GdAsSO2 (Cm, no. 8) was studied in GGA-PBEsol, where its unit cell volume equals 342.1 Å³, its number of atoms in the cell equals 20 and its volume per atom equals 17.11 Å³. Within LDA, C2N2Se3 (Pnma, no. 62) is found to have a unit cell volume of 533.6 Å³ and a number of atoms in the cell of 28. CaMgScWO6 (Cm) was studied in GGA-PBEsol, where its unit cell volume (Z = 2) equals 229.3 Å³. Ti3Tc2Zn (P4/mmm) was studied in r²SCAN+rVV10, where its unit cell volume (Z = 1) equals 89.58 Å³. wurtzite CdO was studied in MACE-MPA-0 (machine-learned potential), where its unit cell volume equals 68.14 Å³ and its number of atoms in the cell equals 4. Within GGA-PBE, NaBeWN3 (Cmcm) is found to have a unit cell volume of 269.5 Å³ and a number of atoms in the cell of 24. Within PET-OMAD-S (machine-learned potential), β-tin Si (I41/amd, no. 141) is found to have a unit cell volume (4 atoms) of 60.18 Å³. Within rSCAN, Mg3Zr (P4/mmm, no. 123) is found to have a unit cell volume (4 atoms) of 88.23 Å³. Within GGA-PBEsol, Al2PSb (P-4m2, no. 115) is found to have a unit cell volume of 98.23 Å³ and a number of formula units Z of 1. NaIrS2 (P-3m1, no. 164) was studied in HISS, where its unit cell volume (4 atoms) equals 71.13 Å³ and its volume per atom equals 17.78 Å³. Within GGA-PBEsol, BV2 (P-3m1, no. 164) is found to have a unit cell volume (Z = 1) of 33.25 Å³ and a volume per atom of 11.08 Å³. BaBiF5 (R3m, no. 160) was studied in PBE0, where its unit cell volume (hexagonal axes, 21 atoms) equals 312.9 Å³. LiH2N (P-421m, no. 113) was studied in LDA, where its unit cell volume (Z = 2) equals 54.00 Å³ and its volume per atom equals 6.749 Å³. Within r²SCAN, Ba2Cu2MnO2Te2 (I4/mmm, no. 139) is found to have a unit cell volume (18 atoms) of 375.1 Å³. Ti2Sn2SSe7 (P3m1) was studied in rev-vdW-DF2, where its unit cell volume (12 atoms) equals 275.4 Å³ and its volume per atom equals 22.95 Å³. Within GGA-PBE, WMo3N4 (P-1) is found to have a unit cell volume of 80.78 Å³ and a number of formula units Z of 1. Within PET-OMat-S (machine-learned potential), Mg3Y4Co2 (P2/m, no. 10) is found to have a unit cell volume of 215.0 Å³ and a number of atoms in the cell of 9. CeRhCoSnSi (Imm2) was studied in SevenNet-0 (machine-learned potential), where its unit cell volume equals 187.6 Å³, its number of formula units Z equals 2 and its volume per atom equals 18.76 Å³. Within GGA-PBEsol, In4Sb3PS4 (Cm, no. 8) is found to have a unit cell volume (Z = 2) of 603.4 Å³ and a volume per atom of 25.14 Å³. TiFeSb (F-43m) was studied in GGA-PBEsol, where its unit cell volume (12 atoms) equals 202.7 Å³. Within PBEsol+D3, Si5C3 (P-43m, no. 215) is found to have a unit cell volume (8 atoms) of 100.4 Å³. Within GGA-PBEsol, KLaBr4 (P4/mmm, no. 123) is found to have a unit cell volume (6 atoms) of 198.0 Å³. ZrPtSSe3 (Pm, no. 6) was studied in rVV10, where its unit cell volume (6 atoms) equals 138.6 Å³. ordered GaSe0.75S0.25 (P3m1, no. 156) was studied in PET-MAD-S 1.6+D3(BJ) (machine-learned potential), where its unit cell volume (8 atoms) equals 188.5 Å³ and its volume per atom equals 23.57 Å³.